At the DFT-LDA level, LiZrRhPb in F-43m, #216 shows a unit cell volume (16 atoms) of 265.0 Å³ and a volume per atom of 16.56 Å³.

At the HSE12s level, BaLaCu4 in P6/mmm shows a unit cell volume of 143.2 Å³ and a number of formula units Z of 1.

According to r2SCAN+rVV10, RbCuTeS3 in P21/c, #14 has a unit cell volume of 600.0 Å³ and a number of formula units Z of 4.

At the r2SCAN+rVV10 level, LiSbOS in Pca21, #29 shows a unit cell volume (Z = 4) of 296.5 Å³.

According to PET-OMat-S (machine-learned potential), RuCoB in Fmmm, #69 has a unit cell volume (24 atoms) of 243.0 Å³ and a volume per atom of 10.12 Å³.

According to r2SCAN+rVV10, Bi2SnS4 in R-3m, #166 has a unit cell volume (hexagonal axes, Z = 3) of 538.0 Å³ and a volume per atom of 25.62 Å³.

According to r2SCAN meta-GGA, In2GaAlAs4 in I-42m has a unit cell volume of 408.2 Å³ and a number of formula units Z of 2.

According to r2SCAN-L, LaSc3N4 in P-43m, #215 has a unit cell volume (Z = 1) of 129.0 Å³ and a volume per atom of 16.12 Å³.